Simulation summary

| Compound | Space group | System | Method | Remark | Result |
|---|---|---|---|---|---|
| gamma-Y2Si2O7 | P21/c, monoclinic | Cr_Y | r²SCAN with HSE06 band edges | - | transition level above valence band (+2/+1) 0.55 eV; transition level below conduction band (+2/+1) 6.17 eV; transition level above valence band (+1/0) 1.42 eV; transition level below conduction band (+1/0) 5.30 eV; transition level above valence band (0/-1) 4.55 eV; transition level below conduction band (0/-1) 2.17 eV |
| BaCuScTe2Se | Cmcm | Ba vacancy | r²SCAN+rVV10 with HSE06 band edges | - | transition level above valence band (0/-1) 0.01 eV; transition level below conduction band (0/-1) 1.00 eV; transition level above valence band (-1/-2) 0.06 eV; transition level below conduction band (-1/-2) 0.96 eV |
| lead tin telluride PbSnTe2 | R3m, rhombohedral | V_Pb | HSE06 hybrid DFT | - | transition level above valence band (0/-1) 0.00 eV; transition level below conduction band (0/-1) 0.53 eV; transition level above valence band (-1/-2) 0.02 eV; transition level below conduction band (-1/-2) 0.50 eV |
| perovskite BaZrS3 | - | Cl_S, 4c site (0.5, 0.25, 0.56) | r²SCAN+rVV10 with HSE06 band edges | - | transition level above valence band (+1/0) 1.81 eV; transition level below conduction band (+1/0) 0.00 eV |
| Si | - | Sb_Si-V_Si pair | r2SCAN meta-GGA | at or just beyond a band edge in HSE06 | transition level above valence band (+2/+1) -0.16 eV |
| In2Ge2O7 | Fd-3m | O vacancy, site 48f at 0.42 0.12 0.12 | HSE06 hybrid DFT | further charges may be stable | transition level above valence band (+2/+1) 3.06 eV; transition level below conduction band (+2/+1) 0.03 eV; transition level above valence band (+1/0) 3.09 eV; transition level below conduction band (+1/0) 0.00 eV |
| Hg2(AsO4)F | C2/c, monoclinic | N_O, Wyckoff position 8f (0.2, 0.34, 0.68) | HSE06 hybrid DFT | - | transition level above valence band (0/-1) 1.47 eV; transition level below conduction band (0/-1) 0.74 eV |
| stibioclaudetite (SbAsO3) | P21/c | Sn on Sb's site | DD-RSH-CAM | - | transition level above valence band (+1/0) 1.60 eV; transition level below conduction band (+1/0) 3.78 eV; transition level above valence band (0/-1) 2.30 eV; transition level below conduction band (0/-1) 3.08 eV |